Computed values

formula & symmetry & case & theory & remark & result \\
\hline
barium pernitride & I4/mmm, no. 139 & - & HSE06 & - & near-Fermi-level density of states (DOS, window half-width ≈ 0.2 eV) 0.442 states/eV per atom; average band velocity magnitude at E_F 6.644 10⁵ m/s \\
Pt3Al & Pm-3m & +1.6% biaxial strain in the (110) plane, other dimensions held & PBEsol+SOC & - & near-Fermi-level density of states (DOS, window half-width ≈ 0.2 eV) 0.687 states/eV per atom; average band velocity magnitude at E_F 3.433 10⁵ m/s \\
Ta2NbVN4 (tantalum niobium vanadium nitride) & P4mm, no. 99 & - & vdW-DF3-opt2 & not the ground state; doubtful & near-Fermi-level density of states (DOS, window half-width ≈ 0.2 eV) 0.574 states/eV per atom \\
TiGaAl intermetallic & I41/amd, no. 141 & (001) face, slab thickness = 6.0 Å & SG4 & - & near-Fermi-level density of states (DOS, window half-width ≈ 0.2 eV) 0.485 states/eV per atom \\
RhAl2 intermetallic & Cmcm, no. 63 & - & LDA (VWN) & - & near-Fermi-level density of states (DOS, window half-width ≈ 0.2 eV) 0.276 states/eV per atom \\
CNb2 & P-3m1, no. 164 & - & LAK & - & near-Fermi-level density of states (DOS, window half-width ≈ 0.2 eV) 0.285 states/eV per atom; average band velocity magnitude at E_F 3.932 10⁵ m/s \\
TiNi8 intermetallic & I4/mmm, no. 139 & (110) face, slab thickness = 15.8 Å & r²SCAN & - & near-Fermi-level density of states (DOS, window half-width ≈ 0.2 eV) 0.903 states/eV per atom; spin polarization ratio near the Fermi energy -66.50 %; largest local spin magnetic moment μ_spin 0.559 Bohr magnetons \\
WNi3Cd2 intermetallic & P4/mmm, no. 123 & - & MS0 & - & near-Fermi-level density of states (DOS, window half-width ≈ 0.2 eV) 0.563 states/eV per atom \\
SrInAlGe2 (strontium indium aluminum germanide) & P3m1, no. 156 & - & LDA & - & near-Fermi-level density of states (DOS, window half-width ≈ 0.2 eV) 0.132 states/eV per atom \\
TaNb3Mo4 & Pmmm & - & r²SCAN & doubtful & near-Fermi-level density of states (DOS, window half-width ≈ 0.2 eV) 0.598 states/eV per atom \\
Cd4Co intermetallic & I4/m, no. 87 & (001) in-plane biaxial strain of +2.25% & LDA & - & near-Fermi-level density of states (DOS, window half-width ≈ 0.2 eV) 0.498 states/eV per atom \\
HfAgZnIn & P4mm & - & LDA & - & near-Fermi-level density of states (DOS, window half-width ≈ 0.2 eV) 0.428 states/eV per atom; average band velocity magnitude at E_F 5.681 10⁵ m/s \\
CaScSeS & R3m, no. 160 & cell parameters taken from CaYSeS & HSE06 & - & near-Fermi-level density of states (DOS, window half-width ≈ 0.2 eV) 0.392 states/eV per atom; average band velocity magnitude at E_F 5.446 10⁵ m/s \\
Ta2IrO6 (tantalum iridium oxide) & P-3m1, no. 164 & cell parameters taken from Ru2IrO6 & LDA & - & near-Fermi-level density of states (DOS, window half-width ≈ 0.2 eV) 0.671 states/eV per atom \\
BaPtSb (barium platinum antimonide) & P-6m2, no. 187 & - & HSE06 & - & near-Fermi-level density of states (DOS, window half-width ≈ 0.2 eV) 0.540 states/eV per atom; average band velocity magnitude at E_F 5.522 10⁵ m/s \\
TiRhCu2 intermetallic & P4/mmm, no. 123 & - & SCAN & - & near-Fermi-level density of states (DOS, window half-width ≈ 0.2 eV) 0.879 states/eV per atom; average band velocity magnitude at E_F 2.512 10⁵ m/s \\
Y3Te2Se(110) slab & I4/mmm, no. 139 & slab thickness = 11.8 Å & PBEsol & - & near-Fermi-level density of states (DOS, window half-width ≈ 0.2 eV) 0.577 states/eV per atom \\
ZnPtAs (zinc platinum arsenide) & F-43m, no. 216 & - & AM05 & - & near-Fermi-level density of states (DOS, window half-width ≈ 0.2 eV) 0.381 states/eV per atom; average band velocity magnitude at E_F 7.776 10⁵ m/s; polarization-averaged intraband plasma energy 6.132 eV; orientationally averaged ρλ figure of merit 10.97 10⁻¹⁶ Ω m² \\
W2Mo13 intermetallic & P-1, no. 2 & (010) face, slab thickness = 12.8 Å & HSE06 & doubtful: a label or description may not fit the structure that was computed & near-Fermi-level density of states (DOS, window half-width ≈ 0.2 eV) 0.536 states/eV per atom \\
W2MoSi (tungsten molybdenum silicide) & Ama2, no. 40 & - & r²SCAN & doubtful & near-Fermi-level density of states (DOS, window half-width ≈ 0.2 eV) 0.426 states/eV per atom \\
GdAu2Mg intermetallic & Fm-3m, no. 225 & cell parameters taken from GdAu2Li & r²SCAN & - & near-Fermi-level density of states (DOS, window half-width ≈ 0.2 eV) 0.569 states/eV per atom; average band velocity magnitude at E_F 7.018 10⁵ m/s; spin polarization ratio near the Fermi energy -0.10 %; Voigt–Reuss–Hill shear modulus 10.99 GPa; Hill-averaged Young's modulus 31.79 GPa; elastic constant C11 130.2 GPa \\
SnGe (tin germanide) & Pmma, no. 51 & - & r²SCAN & - & near-Fermi-level density of states (DOS, window half-width ≈ 0.2 eV) 0.063 states/eV per atom \\
CaYTeSe & R3m & - & HSE06 & - & near-Fermi-level density of states (DOS, window half-width ≈ 0.2 eV) 0.356 states/eV per atom; average band velocity magnitude at E_F 6.288 10⁵ m/s \\
Sc3ZnN (scandium zinc nitride) & P63/m, no. 176 & - & revTPSS & - & near-Fermi-level density of states (DOS, window half-width ≈ 0.2 eV) 0.474 states/eV per atom \\
Zr5RuFe4 intermetallic & P4/mmm, no. 123 & (101) face, slab thickness = 9.3 Å & HSE06 & - & near-Fermi-level density of states (DOS, window half-width ≈ 0.2 eV) 0.459 states/eV per atom; spin polarization ratio near the Fermi energy 3.83 %; largest local spin magnetic moment μ_spin 3.154 Bohr magnetons \\
NbW2Si6 (niobium tungsten silicide) & C222, no. 21 & - & LDA & - & near-Fermi-level density of states (DOS, window half-width ≈ 0.2 eV) 0.242 states/eV per atom \\
Ba2Li6In intermetallic & P-3m1, no. 164 & uniaxial strain ∥ [0001]: -1.5% & r²SCAN & doubtful: the k-mesh, or the interpolation on it, may be too coarse & near-Fermi-level density of states (DOS, window half-width ≈ 0.2 eV) 0.587 states/eV per atom \\
Mg4Pt2GaGe (magnesium platinum gallium germanide) & P-6m2, no. 187 & - & LDA & - & near-Fermi-level density of states (DOS, window half-width ≈ 0.2 eV) 0.163 states/eV per atom \\
VAu & P4/mmm & on the lattice of VPt & r²SCAN & - & near-Fermi-level density of states (DOS, window half-width ≈ 0.2 eV) 1.151 states/eV per atom; average band velocity magnitude at E_F 3.581 10⁵ m/s; polarization-averaged intraband plasma energy 5.950 eV; intraband plasma frequency ω_p (E ∥ ab) 6.281 eV; unscreened plasma frequency along c 5.225 eV; orientationally averaged ρλ figure of merit 6.111 10⁻¹⁶ Ω m² \\
Ta2Tl & I4/mmm & - & optB88-vdW & - & near-Fermi-level density of states (DOS, window half-width ≈ 0.2 eV) 0.697 states/eV per atom; average band velocity magnitude at E_F 4.042 10⁵ m/s \\
Nb6InSn intermetallic & Pm-3, no. 200 & uniaxial strain ∥ [001]: -1% & r²SCAN & - & near-Fermi-level density of states (DOS, window half-width ≈ 0.2 eV) 1.406 states/eV per atom; strain-induced change in total energy 0.404 meV/atom; uniaxial normal stress (compression negative) -1.169 GPa \\
GaSb2BAs4 & P3m1, no. 156 & - & r²SCAN & - & near-Fermi-level density of states (DOS, window half-width ≈ 0.2 eV) 0.383 states/eV per atom \\